AuC3Nb4 in P6_3/mmc, hexagonal
functional: DFT-r2SCAN
shear modulus: 91 GPa

LaMg4Ni2 in P42/mnm
functional: r²SCAN+DMFT at 600 K with a fixed double counting, paramagnetic
paramagnet's gap by DMFT: 0.0 eV
mass enhancement by DMFT: 1.06
electronic heat capacity coefficient γ by DMFT, per formula unit: 8.6 mJ/(mol K²)
largest instantaneous local moment along one axis by DMFT: 0.88 μB
paramagnet's largest lasting local moment along one axis by DMFT: 0.04 μB